Calculated properties

Ag3Al4 (R-3m)
functional: r²SCAN+D4
magnetic moment: 0.00 μB/atom

Ba2CrTaS6 (R-3m)
functional: DFT-r2SCAN
magnetic moment: 0.00 μB/atom